First-principles data

MACE-MPA-0 (machine-learned potential) gives zirconium lead boride (Zr2PbB) (R-3m, rhombohedral) an arithmetic mean of the Voigt and Reuss shear moduli of 29.76 GPa, an E_VRH of 79.66 GPa, an elastic stiffness coefficient c11 of 139.5 GPa, an elastic stiffness coefficient c12 of 64.09 GPa, an elastic stiffness coefficient c13 of 43.14 GPa and an elastic stiffness coefficient c33 of 160.4 GPa.
PET-MAD-S 1.6 (machine-learned potential) predicts that BaRaCaWO6 (F-43m) has an arithmetic mean of the Voigt and Reuss shear moduli of 53.72 GPa, an E_VRH of 137.9 GPa, an elastic stiffness coefficient c11 of 209.8 GPa, an elastic stiffness coefficient c12 of 54.37 GPa, an elastic stiffness coefficient c44 of 41.80 GPa and a Poisson's ratio ν_H in the Hill approximation of 0.283.
vdW-DF-C09 predicts that calcium sulfide (CaS2) (Pna21, orthorhombic) has an arithmetic mean of the Voigt and Reuss shear moduli of 22.19 GPa, an E_VRH of 58.54 GPa, a Poisson's ratio ν_H in the Hill approximation of 0.319, a longitudinal sound speed in the polycrystalline material of 5.637 km s⁻¹ and a transverse elastic wave velocity in the polycrystal of 2.905 km s⁻¹.
PET-OMat-S (machine-learned potential) gives gadolinium cobalt germanide (GdCoGe3) (Cmmm, orthorhombic) an arithmetic mean of the Voigt and Reuss shear moduli of 51.25 GPa, an E_VRH of 128.8 GPa, a ΔE (vs. I4mm phase) of 21.80 meV/atom, a Poisson's ratio ν_H in the Hill approximation of 0.257, a longitudinal sound speed in the polycrystalline material of 4.494 km s⁻¹ and a transverse elastic wave velocity in the polycrystal of 2.570 km s⁻¹.
EAM (force field) gives the Fe-Co-Ni-Pd compound Fe2Co2Ni3Pd3 (Pm, monoclinic) ((1,1) superlattice) an arithmetic mean of the Voigt and Reuss shear moduli of 40.99 GPa, an E_VRH of 113.4 GPa, a Poisson's ratio ν_H in the Hill approximation of 0.383, a longitudinal sound speed in the polycrystalline material of 4.726 km s⁻¹, a transverse elastic wave velocity in the polycrystal of 2.057 km s⁻¹ and an elastic Debye temperature θ_D of 298.6 K.
rev-vdW-DF2 gives thallium indium bismuth hydride (TlInBiH) (P3m1, trigonal) an arithmetic mean of the Voigt and Reuss shear moduli of 15.95 GPa, an E_VRH of 39.45 GPa, an elastic stiffness coefficient c11 of 63.44 GPa, an elastic stiffness coefficient c12 of 22.35 GPa and an elastic stiffness coefficient c13 of 16.27 GPa.
MACE-MPA-0 (machine-learned potential) gives YMn2Ga2 (I4/mmm) (remark: not the ground state) an arithmetic mean of the Voigt and Reuss shear moduli of 32.73 GPa, an E_VRH of 86.57 GPa, an elastic stiffness coefficient c11 of 91.94 GPa, an elastic stiffness coefficient c12 of 77.45 GPa, an elastic stiffness coefficient c13 of 63.47 GPa and an elastic stiffness coefficient c33 of 145.8 GPa.
MACE-MPA-0 (machine-learned potential) predicts that Ti2Ge2O7 (C2/m) (remark: doubtful: it relaxed to a cell whose proportions differ from the given one's by over 8%) has an arithmetic mean of the Voigt and Reuss shear moduli of 40.46 GPa, an E_VRH of 111.2 GPa, a Poisson's ratio ν_H in the Hill approximation of 0.374, a longitudinal sound speed in the polycrystalline material of 6.780 km s⁻¹, a transverse elastic wave velocity in the polycrystal of 3.043 km s⁻¹ and an elastic Debye temperature θ_D of 443.9 K.
BEEF-vdW predicts that tin bromide (SnBr2) (P-3m1, trigonal) has an arithmetic mean of the Voigt and Reuss shear moduli of 5.83 GPa, an E_VRH of 15.11 GPa, an elastic stiffness coefficient c11 of 28.26 GPa, an elastic stiffness coefficient c12 of 9.18 GPa and an elastic stiffness coefficient c13 of 7.33 GPa.
PET-MAD-S 1.6 (machine-learned potential) gives TiNbRh6Ga4 (Cmmm) an arithmetic mean of the Voigt and Reuss shear moduli of 71.35 GPa, an E_VRH of 189.9 GPa, a Poisson's ratio ν_H in the Hill approximation of 0.330, a longitudinal sound speed in the polycrystalline material of 5.270 km s⁻¹, a transverse elastic wave velocity in the polycrystal of 2.652 km s⁻¹ and an elastic Debye temperature θ_D of 366.1 K.
MACE-MPA-0 (machine-learned potential) predicts that SrPbTeO6 (P312) has an arithmetic mean of the Voigt and Reuss shear moduli of 37.75 GPa, an E_VRH of 97.69 GPa, an elastic stiffness coefficient c11 of 179.4 GPa, an elastic stiffness coefficient c12 of 96.68 GPa, an elastic stiffness coefficient c13 of 34.68 GPa and an elastic stiffness coefficient c33 of 91.15 GPa.
GGA-PBEsol gives ZnBaAsH (P3m1, trigonal) an arithmetic mean of the Voigt and Reuss shear moduli of 37.63 GPa, an E_VRH of 91.42 GPa, an elastic stiffness coefficient c11 of 124.2 GPa, an elastic stiffness coefficient c12 of 32.84 GPa and an elastic stiffness coefficient c13 of 29.50 GPa.
GGA-PBEsol predicts that LuGe2NbO8 (I-4, tetragonal) has an arithmetic mean of the Voigt and Reuss shear moduli of 79.29 GPa, an E_VRH of 211.4 GPa, an elastic stiffness coefficient c11 of 390.9 GPa, an elastic stiffness coefficient c12 of 170.1 GPa and an elastic stiffness coefficient c13 of 131.3 GPa.
PET-OMat-S (machine-learned potential) gives HgRu3SiGe (I4/mmm, tetragonal) an arithmetic mean of the Voigt and Reuss shear moduli of 66.33 GPa, an E_VRH of 177.3 GPa, an elastic stiffness coefficient c11 of 282.4 GPa, an elastic stiffness coefficient c12 of 167.6 GPa, an elastic stiffness coefficient c13 of 109.9 GPa and an elastic stiffness coefficient c33 of 292.9 GPa.
MACE-MPA-0 (machine-learned potential) predicts that the V-Cu compound VCu5 (Cmmm, orthorhombic) has an arithmetic mean of the Voigt and Reuss shear moduli of 49.46 GPa, an E_VRH of 131.5 GPa, a Poisson's ratio ν_H in the Hill approximation of 0.329, a longitudinal sound speed in the polycrystalline material of 4.879 km s⁻¹, a transverse elastic wave velocity in the polycrystal of 2.464 km s⁻¹ and an elastic Debye temperature θ_D of 354.1 K.
PET-MAD-S 1.6 (machine-learned potential) predicts that Ca6SeSTe4 (C2/m, monoclinic) has an arithmetic mean of the Voigt and Reuss shear moduli of 27.45 GPa, an E_VRH of 68.11 GPa, a Poisson's ratio ν_H in the Hill approximation of 0.241, a longitudinal sound speed in the polycrystalline material of 4.476 km s⁻¹, a transverse elastic wave velocity in the polycrystal of 2.616 km s⁻¹ and an elastic Debye temperature θ_D of 278.8 K.